Calculated properties

r2SCAN run on rhombohedral TaW4 intermetallic (R-3m) finished: volumetric mass density = 18.75 g/cm^3, E_compound − E_competing phases = 2 meV per atom, cohesive energy of the solid = 8.05 eV per atom, total DOS at the Fermi energy = 0.35 per eV per atom
r2SCAN run on orthorhombic lanthanum silver oxide LaAgO3 (Pbcm), at 300 K finished: cubic force at classical thermal amplitudes (% of harmonic) = 16, four-phonon scattering as a percentage of all scattering of heat-carrying phonons = 3, Wigner coherence term as a percentage of total κL = 3
r2SCAN run on monoclinic Sc2Pd3Au4 intermetallic (C2/m) finished: imaginary dielectric function ε2 (interband only) at 3 eV = 18, imaginary dielectric function ε2 (interband only) at 5 eV = 7.0
HSE06 run on cubic lanthanum aluminum oxide La3Al5O12 (Ia-3d) finished: mean atomic volume = 11.9 Å³/atom
r²SCAN+rVV10 run on tetragonal In2GeSe (001) (I-42d) finished: γ_surf = 0.75 J m⁻²
r²SCAN+U run on rhombohedral strontium lead neptunium oxide SrPb2NpO6 (R3) finished: ⟨q_Bader⟩(Sr) = 1.63 e, ⟨q_Bader⟩(Pb) = 1.38 e, ⟨q_Bader⟩(Np) = 2.79 e, ⟨q_Bader⟩(O) = -1.20 e
HSE06 run on rhombohedral Sr2RhZn intermetallic (R3m) finished: theoretical energy band gap = 0.00 eV
r²SCAN+rVV10 run on orthorhombic Y4SbP2 (Cmcm) finished: Vzz(Sb) = -11.8 ×10²¹ V/m², EFG asymmetry (Sb) = 0.80, magnitude of CQ(Sb) = 155 MHz, highest-frequency Sb NQR line = 42.5 MHz